Calculated properties

compound	symmetry	functional	maximum clamped-ion Pockels coefficient [pm/V]
AgBi2CuO2Se2	P-4m2	r²SCAN	0.45